First-principles data

FeIn2TeO8 in Cmmm, at 600 K by r2SCAN+U -> cubic forces at classical thermal displacements percent of harmonic 22, four phonon percent of heat carrying phonons scattering 14, tunnelling percent of conductivity 12
Sr3ScRhO6 in R-3c, holes by HSE06+SOC -> highest power factor over relaxation time (300 K) 8.6 ×10¹⁰ W/(m K² s), highest power factor over relaxation time (600 K) 12 ×10¹⁰ W/(m K² s), highest power factor over relaxation time (900 K) 13 ×10¹⁰ W/(m K² s)
TaCoRh in C2/m, -0.5% biaxial strain in the (001) plane by DFT-HSE06 -> density of states within about 0.2 eV of the Fermi level 0.405 states/eV per atom, energy relative to the unstrained cell 1.055 meV/atom, mean in-plane stress, positive in tension -2.459 GPa
YPd5As in P4/mmm, #123, (100) surface plane, YPd2-terminated, with Pd3As beneath by DFT-r2SCAN -> work function 3.7 eV